Simulation summary

NiGaS2 (P-4m2) was studied in r2SCAN, where its shortest Ni–S bond length equals 2.23 Å and its shortest Ga–S bond length equals 2.30 Å.